First-principles data

Formula; Symmetry; Method; Result
Na₂CuInF₈; P-1; DFT (r2SCAN); "hull distance 78 meV per atom; E_coh per atom 3.74 eV per atom; mass per unit volume 4.09 g/cm³"
AgAl₅Te₈; C2; r2SCAN+rVV10; "hull distance 1 meV per atom; E_coh per atom 3.48 eV per atom; mass per unit volume 4.82 g/cm³; ΔHf (incl. SOC) -0.478 eV per atom"
Fr₂AgAs; Cmcm; r2SCAN+rVV10; "hull distance 0.0 meV per atom; mass per unit volume 6.96 g/cm³; ΔHf (incl. SOC) -0.438 eV per atom"
Sr₂PdGa; R3m; r2SCAN+rVV10; "hull distance 24 meV per atom; E_coh per atom 3.39 eV per atom; mass per unit volume 4.38 g/cm³"
AgWSbO₆; P-31c; DFT (r2SCAN); "hull distance 109 meV per atom; E_coh per atom 4.94 eV per atom; mass per unit volume 6.97 g/cm³; ΔHf (incl. SOC) -1.547 eV per atom"
CaH₂Cl₆; C2/c; r2SCAN+rVV10; "hull distance 54 meV per atom; E_coh per atom 2.85 eV per atom; mass per unit volume 1.88 g/cm³"
NaNiRuF₆; C2/m; r2SCAN+U; "hull distance 108 meV per atom; mass per unit volume 3.49 g/cm³"
CsYCuBr₆; P1; r2SCAN+rVV10; "hull distance 57 meV per atom; E_coh per atom 3.54 eV per atom; mass per unit volume 4.29 g/cm³"
CsSi(P₂O₇)F; P2₁; DFT (r2SCAN); "hull distance 0.0 meV per atom; E_coh per atom 5.39 eV per atom; mass per unit volume 3.36 g/cm³"
RbBa₂OsO₅; Immm; DFT (r2SCAN); "hull distance 14 meV per atom; E_coh per atom 5.14 eV per atom; mass per unit volume 6.80 g/cm³; ΔHf (incl. SOC) -2.129 eV per atom"
RbAgHgSe₂; C2/m; r2SCAN+rVV10; "hull distance 41 meV per atom; E_coh per atom 2.62 eV per atom; mass per unit volume 6.25 g/cm³; ΔHf (incl. SOC) -0.597 eV per atom"
K₃Ba₂NpSe₆; C2/m; r2SCAN+rVV10; "hull distance 42 meV per atom; E_coh per atom 4.12 eV per atom; mass per unit volume 4.59 g/cm³; ΔHf (incl. SOC) -1.760 eV per atom"